Computed values

Li₂Lu (Fd3̄m) / DFT-PBEsol / conventional cell volume (24 atoms) 520.8 Å³